According to hybrid DFT (HSE06), Cs₄SeS in P4/mmm has a calculated smallest direct band-gap energy E_g,dir of 2.80 eV and a calculated E_gap with SO coupling of 2.77 eV.
At the hybrid DFT (HSE06) level, holes in CsNdTe2 in R-3m shows a thermopower S with 1e+18 carriers/cm³ at 900 K of 651 μV/K, a thermopower S with 1e+19 carriers/cm³ at 900 K of 453 μV/K, a thermopower S with 1e+20 carriers/cm³ at 900 K of 259 μV/K and a thermopower S with 1e+21 carriers/cm³ at 900 K of 101 μV/K.
According to r²SCAN+rVV10, VNbCu₆Te₈ in P4̄2m has an E(VB) − E(VB−1) of 0.00 eV.
At the r²SCAN+rVV10 shifted to the HSE06 gap level, C14H18Cl2N2O2Ti in Cc shows a refractive index in the long-wavelength limit of 1.74, a high-frequency dielectric constant ε_∞ of 3.04, a refractive index n (λ = 589 nm) of 1.78, a static electronic birefringence of 0.118, a birefringence at 589 nm of 0.129 and an Abbe coefficient of 25.